Meep, on r²SCAN predicts that Bi₂Sc₃Te (C2/m) (gap: HSE06) has a mask's best-focus shift between two pitches of 8.0 nm and a contrast for dense lines and spaces on the mask of 94.7 %.